{"compound": "SrCaNCl", "space_group": "P-3m1", "method": "LDA", "unit-cell volume (Z = 2) [Å³]": 157.3}
{"compound": "C4Se6", "space_group": "P21/c", "method": "SevenNet-0+D3(BJ) (machine-learned potential)", "remark": "doubtful: it relaxed to a cell whose proportions differ from the given one's by over 8%", "unit-cell volume (20 atoms) [Å³]": 405.2}